* weberite CrNiNa$_2$F$_7$, -1.5% biaxial strain in the (001) plane: DFT (r2SCAN) maximum first-shell Cr–neighbour separation r$_{max}$ 1.933 Å, strain perpendicular to the (001) plane 1.221 %